First-principles data

Compound & Symmetry & Method & Conventional cell volume [Å³] & Number of atoms in the cell \\
\hline
elemental silver & Fm-3m & DFT-LDA & 63.54 & 4 \\